Task: estimate the DFT-r2SCAN result for α-quartz GeO2 (P3121, trigonal).
Answer: density 4.26 g/cm³, energy above competing phases 58 meV/atom and cohesive energy 4.95 eV/atom
Measurements on it find a density of 4.23 g/cm³ (hexagonal, 298 K) and a cohesive energy of 4.9094 eV per atom (hexagonal, 0 K).